DFT results

Q: What does DFT-HSE06 give for TiAu2Cu [P4/mmm, No. 123] (remark: another spin order may be lower)?
A: The net magnetic moment is 1.06 μB per formula unit.

Q: What does r²SCAN+U give for NiIn2GeO6 [Pc]?
A: The net magnetic moment is 0.00 μB per formula unit.

Task: estimate the DFT-HSE06 result for BiCuMg2W4O16 [P2/c, No. 13].
Answer: net magnetic moment 0.00 μB per formula unit

Q: What does DFT-r2SCAN give for SrAlGeBO6 [P21/c, No. 14]?
A: The net magnetic moment is 0.00 μB per formula unit.

Q: What does DFT-r2SCAN give for CsIn6Sn [R-3m, No. 166]?
A: The net magnetic moment is 0.00 μB per formula unit.

Q: What does r²SCAN+rVV10 give for Cs4TlBr5 [C2/m, No. 12]?
A: The net magnetic moment is 0.00 μB per formula unit.

Q: What does DFT-HSE06 give for ZnCoF6 [R-3]?
A: The net magnetic moment is 0.00 μB per formula unit.

Q: What does TPSS give for Na2MoF5 [P4/mmm, No. 123] (remark: not the ground state)?
A: The net magnetic moment is 3.00 μB per formula unit.

Q: What does DFT-r2SCAN give for Y3NiAl3TiO12 [Ia-3, No. 206] (remark: the magnetic order is undecided)?
A: The net magnetic moment is 2.0 μB per formula unit.

Q: What does DFT-PBE give for Y2PtAu [Fm-3m, No. 225]?
A: The net magnetic moment is 0.00 μB per formula unit.

Q: What does DFT-r2SCAN give for IrFeZn6 [Pmm2, No. 25] (remark: not the ground state)?
A: The net magnetic moment is 2.37 μB per formula unit.

Q: What does DFT-r2SCAN give for YIrS3 [Pnma]?
A: The net magnetic moment is 0.00 μB per formula unit.

Q: What does DFT (LDA) give for Mn2Co4GaGe [R-3m]?
A: The net magnetic moment is 9.10 μB per formula unit.

Q: What does DFT-PBEsol give for ZrNbVN3 [Imm2] (remark: another spin order may be lower)?
A: The net magnetic moment is 0.80 μB per formula unit.

Q: What does DFT-r2SCAN give for Ru3O4 [P-1, No. 2]?
A: The net magnetic moment is 0.1 μB per formula unit.

Task: estimate the r²SCAN+rVV10 result for lithium hexafluoroplumbate(IV) [P-31m, No. 162].
Answer: net magnetic moment 0.00 μB per formula unit